When substitutional lithium on the mercury site in CuHgSeBr (#51) (2f site at (0.25, 0.5, 0.72), in equilibrium with the decomposition phases) is calculated with r²SCAN+rVV10 with HSE06 band edges (remark: further charges may be stable), the formation energy with Fermi level in mid gap is 0.80 eV.